DFT results

| Formula | Space group | Method | Result |
|---|---|---|---|
| W2TiRuO8 | Cm | MACE-MPA-0 (machine-learned potential) | unit-cell volume 301.3 Å³; number of formula units Z 2 |
| Y2ScInN4 | P2/m | MACE-MPA-0 (machine-learned potential) | volume of the unit cell (8 atoms) 107.5 Å³; volume per atom 13.44 Å³ |
| YIn3O6 | Ia-3 | r²SCAN | unit-cell volume (Z = 8) 1087 Å³ |
| UWN4 | P4/mmm | HSE06 | unit cell volume 64.12 Å³; number of formula units Z 1 |
| AgCu | R-3m | EAM (force field) | volume of the conventional unit cell (hexagonal axes) 89.65 Å³; number of atoms in the cell 6 |
| NbBe2C2 | P-3m1 | r²SCAN | cell volume V (5 atoms) 43.20 Å³ |
| Ta3AlC2 MAX phase | - | r²SCAN | cell volume V (12 atoms) 158.5 Å³; volume per atom 13.21 Å³ |
| AlP | R-3m | PBEsol | unit cell volume (hexagonal axes) 254.7 Å³; number of atoms in the cell 12 |
| RbKNaReO4 | I-4 | r²SCAN | volume of the unit cell 285.6 Å³; number of atoms in the cell 16; volume per atom 17.85 Å³ |
| HfIrCuAl | Imm2 | HSE06 | conventional cell volume (8 atoms) 123.0 Å³ |
| SrCaCd4Se6 | C2 | PBEsol | volume of the conventional unit cell 576.8 Å³; number of formula units Z 2; volume per atom 24.03 Å³ |
| Sc3InAl2N6 | C2 | PBEsol | unit cell volume (24 atoms) 251.9 Å³ |
| BaSrAgZn | R3m | HSE06 | cell volume (hexagonal axes) 470.5 Å³; number of formula units Z 3 |
| LaTh5N6 | C2/m | r²SCAN | cell volume V (Z = 2) 419.0 Å³ |
| CaZnO2 | P-4m2 | SevenNet-l3i5 (machine-learned potential) | cell volume V 59.63 Å³; number of formula units Z 1; volume per atom 14.91 Å³ |
| Cs2KMnF6 | Fm-3m | BLYP | volume of the conventional unit cell 806.0 Å³; number of atoms in the cell 40; volume per atom 20.15 Å³ |